DFT (r2SCAN) predicts that Ni$_3$Pt$_6$WMo$_2$ [Cmmm] has a conventional cell volume of 338.0 Å³ and a number of atoms in the cell of 24.
MACE-MPA-0 (machine-learned potential) predicts that Pt$_3$La$_4$O$_8$ [I4/mmm] has a conventional cell volume of 457.2 Å³, a number of formula units Z of 2 and a volume per atom of 15.24 Å³.
DFT (r2SCAN) predicts that Ga$_2$Sr$_5$Sb [I4/mcm] has a conventional cell volume of 1122 Å³, a number of formula units Z of 4 and a volume per atom of 35.06 Å³.
DFT (r2SCAN) gives Rh$_2$Ru$_2$Li [R$\bar{3}$m] a conventional cell volume (hexagonal axes, Z = 3) of 203.6 Å³.
HSE06+D3 gives Al$_2$Mg$_2$S$_3$Te$_2$ [P$\bar{3}$m1] a conventional cell volume of 215.4 Å³ and a number of atoms in the cell of 9.
DFT (r2SCAN) predicts that MgCrCo2P2 [P21/m] has a conventional cell volume (Z = 2) of 146.0 Å³ and a volume per atom of 12.17 Å³.
DFT (r2SCAN) predicts that Al$_2$Mo$_3$O$_{12}$ (aluminum molybdate) [R$\bar{3}$] has a conventional cell volume (hexagonal axes) of 1612 Å³ and a number of atoms in the cell of 102.
PET-OMat-S (machine-learned potential) gives cubic zinc sulfide a conventional cell volume (8 atoms) of 161.6 Å³.
r2SCAN+rVV10 predicts that C$_{16}$H$_{22}$Cl$_6$F$_2$N$_2$Sn [P$\bar{1}$] has a conventional cell volume of 551.2 Å³ and a number of atoms in the cell of 49.
EAM (force field) predicts that Ag7Cu [P4/mmm] has a conventional cell volume of 131.4 Å³ and a number of atoms in the cell of 8.
DFT (r2SCAN) gives Pt6GaGe [I-42m] a conventional cell volume of 241.9 Å³, a number of atoms in the cell of 16 and a volume per atom of 15.12 Å³.
r2SCAN+D4 predicts that PBr$_3$ (phosphorus tribromide) [R$\bar{3}$] has a conventional cell volume (hexagonal axes) of 813.8 Å³ and a number of atoms in the cell of 24.
DFT (LDA) gives AgZr$_2$Si [P4/mmm] a conventional cell volume (4 atoms) of 70.13 Å³.
LAK predicts that SnV [P6/mmm] has a conventional cell volume (Z = 3) of 123.6 Å³.
DFT (LDA) predicts that CaTl2SiSe4 [I-42m] has a conventional cell volume of 405.1 Å³ and a number of formula units Z of 2.
SOGGA11 gives Pb$_4$SSe$_2$Te [R3m] a conventional cell volume (hexagonal axes) of 694.1 Å³ and a number of formula units Z of 3.
DFT (LDA) gives ordered Ga$_{0.5}$Al$_{0.5}$N [P3m1] a conventional cell volume of 43.60 Å³ and a number of atoms in the cell of 4.
HSE06+D3 gives ordered Hg$_{0.5}$Cd$_{0.5}$I$_2$ [C2/m] a conventional cell volume of 413.6 Å³ and a number of atoms in the cell of 12.
DFT (r2SCAN) gives TmYO2(O2) [Cm] a conventional cell volume (12 atoms) of 150.0 Å³.
r2SCAN+D3(BJ)-ATM predicts that ordered ZnTe$_{0.75}$Se$_{0.25}$ [Amm2] has a conventional cell volume (16 atoms) of 448.9 Å³ and a volume per atom of 28.05 Å³.
PET-OMat-S (machine-learned potential) gives ScLuTe$_2$ [P$\bar{3}$m1] a conventional cell volume (Z = 4) of 426.0 Å³ and a volume per atom of 26.63 Å³.
DFT-PBEsol predicts that GePb$_7$ [P$\bar{4}$3m] has a conventional cell volume of 306.3 Å³ and a number of atoms in the cell of 8.
PET-OMAD-S (machine-learned potential) predicts that BiSb (bismuth antimonide) [R3m] has a conventional cell volume (hexagonal axes) of 193.6 Å³, a number of formula units Z of 3 and a volume per atom of 32.27 Å³.
DFT-PBEsol predicts that Al$_2$YLaO$_6$ [P4/mmm] has a conventional cell volume (10 atoms) of 103.3 Å³ and a volume per atom of 10.33 Å³.
DFT (r2SCAN) gives Ca$_3$Sr$_2$BaSi$_2$Cl$_4$ [C2] a conventional cell volume of 718.8 Å³, a number of formula units Z of 2 and a volume per atom of 29.95 Å³.
hybrid DFT (HSE06) gives ordered Hf$_{1.5}$Zr$_{0.5}$CN [P$\bar{6}$m2] a conventional cell volume of 97.13 Å³ and a number of atoms in the cell of 8.
MACE-MPA-0 (machine-learned potential) predicts that Sc$_3$GaBAlN$_6$ [Cm] has a conventional cell volume of 281.8 Å³, a number of formula units Z of 2 and a volume per atom of 11.74 Å³.
HSE06+D3(BJ) predicts that Ge$_3$Cl$_8$ [F$\bar{4}$3c] has a conventional cell volume of 5196 Å³ and a number of formula units Z of 16.
DFT (r2SCAN) predicts that Ga$_3$CuSc$_4$ [Amm2] has a conventional cell volume of 303.8 Å³ and a number of formula units Z of 2.
PET-OMat-S (machine-learned potential) gives Al$_2$TiLaO$_6$ [I$\bar{4}$2m] a conventional cell volume of 206.0 Å³ and a number of atoms in the cell of 20.
MACE-MPA-0 (machine-learned potential) gives VTaO$_4$ [Pmc2$_1$] a conventional cell volume of 153.6 Å³ and a number of atoms in the cell of 12.
DFT-PBEsol predicts that Rh$_2$CrMg [P4/mmm] has a conventional cell volume (Z = 1) of 55.51 Å³.